We ran DFT (r2SCAN) on intermetallic LiMgPb₂ in No. 123 and found that its occupation n_6s per Pb atom is 1.8, its occupied Pb 6s band center relative to the Fermi level is -8.54 eV, its occupation n_6p per Pb atom is 3.1 and its occupied Pb 6p band center relative to the Fermi level is -2.45 eV.
We ran DFT (r2SCAN) on BaCu3 in P63/mmc and found that its occupation n_5p per Ba atom is 6.0, its occupied Ba 5p band center relative to the Fermi level is -14.07 eV, its occupation n_3d per Cu atom is 9.8 and its occupied Cu 3d band center relative to the Fermi level is -2.90 eV.
We ran DFT (r2SCAN) on scandium zirconium carbide (ScZr₃C₂) in No. 164 and found that its reflectance dip wavelength is 520 nm and its dip reflectance is 28 %.
We ran r2SCAN+rVV10 with HSE06 band edges on Al on the Sn site in ordered MgSn₀.₅Si₀.₅As₂ in No. 82 and found that its (0/1−) thermodynamic transition level above the valence band edge is 0.04 eV and its (0/1−) thermodynamic transition level below the conduction band edge is 1.85 eV.
When the (0 0 1) Ag₂HgSnSeS₃ surface in No. 8 is calculated with DFT (r2SCAN), the surface energy per unit area is 0.3 J m-2.
When pyrite-type magnesium difluoride is calculated with DFT (r2SCAN), the lowest ω_opt(Γ) (< 0 if imaginary) is 128.0 1/cm, the direction-averaged lattice contribution to the thermal conductivity at 300 K is 10.28 W/mK and the average κL at 300 K (isotopically pure) is 10.39 W/mK. Experimentally, MgF2 (P42/mnm) has a thermal conductivity of 14.6 W/(m K) (329 K).
When In₀.₆₅Si₀.₂₃Ga₀.₁₂O₁.₆₁₅ glass is calculated with DFT (r2SCAN) (remark: a learned potential made the glass), the static k value is 12.559.
We ran r2SCAN+U on lithium thallium vanadium fluoride (LiTl₂V₃F₁₂) in No. 166 and found that its effective valence band density of states (300 K) is 2e+20 cm⁻³ and its energy separation to the next valence band of the same spin is 0.25 eV.